Computed values

At the HSE06 level, the (10-1) surface of Ba2Cu(OH)6 (P21/c) (ending in H over O, from the bulk band edges) shows a conduction band minimum below the vacuum level of 1.1 eV.
At the r2SCAN+rVV10 level, Ga2Ag2Te3S(001) (C2) (outermost layer a half layer of Te, subsurface Ag, from the bulk band edges) shows a conduction band minimum below the vacuum level of 4.8 eV.
At the r2SCAN level, orthorhombic cadmium diphosphide(100) (outermost layer Cd, subsurface P, from the bulk band edges) shows a conduction band minimum below the vacuum level of 3.2 eV.
At the r2SCAN+U level, NiInB2O6(011) (P-1) (outermost layer O, subsurface O and NiInB2O2, from the bulk band edges) shows a conduction band minimum below the vacuum level of 7.1 eV.
At the r2SCAN level, the (01-12) surface of AgRuF6 (R-3) (ending in F over 2 F, from the bulk band edges) shows a conduction band minimum below the vacuum level of 6.8 eV.
According to HSE06, Ca4GeSe5(110) (I4) (outermost layer GeSe, subsurface CaSe, from the bulk band edges) has a conduction band minimum below the vacuum level of 3.1 eV.
According to HISS, the (100) surface of RaBe2P2 (I4/mmm) (11.3 Å film) has a conduction band minimum below the vacuum level of 3.2 eV.
At the r2SCAN level, the (20-25) surface of Ca2Pt3O8 (R-3m) (ending in Ca over O, from the bulk band edges) shows a conduction band minimum below the vacuum level of 3.5 eV.
According to mBEEF, ordered Mg0.5Cd0.5Te(11-20) (R3m) (film 6.9 angstroms in thickness) has a conduction band minimum below the vacuum level of 3.5 eV.
At the r2SCAN level, AuAgS4(010) (P2/c) (outermost layer Ag, subsurface 2 S, from the bulk band edges) shows a conduction band minimum below the vacuum level of 4.5 eV.
At the HSE06 level, a (010)-oriented surface of SrZnO2 (strontium zinc oxide) (Pna21) (film 10.8 angstroms in thickness) shows a conduction band minimum below the vacuum level of 1.5 eV.
According to r2SCAN, a (0001)-oriented surface of BaGa2O4 (barium gallate) (P6322) (outermost layer BaO, subsurface Ga, from the bulk band edges) has a conduction band minimum below the vacuum level of 1.9 eV.
According to HSE06, Al2CS(101) (I-42d) (outermost layer a half layer of S, subsurface Al, from the bulk band edges) has a conduction band minimum below the vacuum level of 4.0 eV.
According to HSE06, the (013) surface of ZnIn3AsTe4 (P1) (ending in Te over ZnIn2AsTe, from the bulk band edges) has a conduction band minimum below the vacuum level of 4.2 eV.
According to HSE06, ZrAg2Te3(40-1) (C2/m) (outermost layer Te, subsurface a half layer of Ag and Te, from the bulk band edges) has a conduction band minimum below the vacuum level of 4.2 eV.
According to PBEsol, Zn2Cd3S3Te2(100) (I-4m2) (film 4.2 angstroms in thickness) has a conduction band minimum below the vacuum level of 3.6 eV.
At the r2SCAN level, the (103) surface of Ba2Mn2OSe2F2 (I4/mmm) (ending in MnO over Se, from the bulk band edges) shows a conduction band minimum below the vacuum level of 2.3 eV.
According to r2SCAN, the (100) surface of Ti2Fe2RhIrAl2 (P-4m2) (ending in TiFeRhAl over TiFeIrAl, from the bulk band edges) has a conduction band minimum below the vacuum level of 4.0 eV.
According to HSE06, TbNaP2S6(011) (P-1) (outermost layer S, subsurface Na, from the bulk band edges) (remark: 4f levels left out) has a conduction band minimum below the vacuum level of 2.9 eV.
According to TASK, a freestanding sheet of WTe2 (tungsten ditelluride) (P-6m2) (2 layers thick) has a conduction band minimum below the vacuum level of 3.3 eV.